formula  symmetry  functional  result
RbAu2PSe4  I222  r2SCAN+rVV10  unit cell volume 452.6 Å³; number of atoms in the cell 16
La4AgZn2Al  C2/m  PBEsol  cell volume (48 atoms) 1240 Å³; volume per atom 25.84 Å³
Y3NiGa10  Pmmm  r²SCAN  unit-cell volume (Z = 1) 261.4 Å³; volume per atom 18.67 Å³
monoclinic Ni2Pt2W  C2/m, no. 12  PBEsol  cell volume (10 atoms) 132.4 Å³; volume per atom 13.24 Å³